First-principles data

Formula  Symmetry  Theory  Result
Ga2ZnGeO6  P-3m1  r²SCAN+D3(BJ)  unit cell volume (Z = 1) 109.6 Å³
ZrCa2P2Cl2  R-3m  GGA-PBE  unit cell volume (hexagonal axes) 539.5 Å³; number of atoms in the cell 21
Na5CsH4F2  Cmmm  SevenNet-l3i5 (machine-learned potential)  unit cell volume 425.3 Å³; number of atoms in the cell 24
Mo2S2SeTe  P3m1  optB88-vdW  unit cell volume 127.5 Å³; number of formula units Z 1
Bi2NiMn6  P-62m  r²SCAN  unit cell volume 168.3 Å³; number of atoms in the cell 9; volume per atom 18.70 Å³
Pb2K2O3  I213  GGA-PBEsol  unit cell volume (Z = 4) 594.1 Å³
φ-In2Ag  -  revPBE  unit cell volume 288.9 Å³; number of formula units Z 4; volume per atom 24.07 Å³
AgLaO2  R-3m  GGA-PBEsol  unit cell volume (hexagonal axes) 226.9 Å³; number of formula units Z 3; volume per atom 18.91 Å³
Zn2HgSTe2  P3m1  PET-OMat-S (machine-learned potential)  unit cell volume (6 atoms) 171.8 Å³; volume per atom 28.63 Å³
SnCaN2  Pna21  HSE  unit cell volume (16 atoms) 262.9 Å³; volume per atom 16.43 Å³
ZnCdSi2P3As  P1  PET-OMAD-S (machine-learned potential)  unit cell volume 163.4 Å³; number of formula units Z 1; volume per atom 20.43 Å³
SnTaS4  P2/m  rev-vdW-DF2  unit cell volume (Z = 1) 133.2 Å³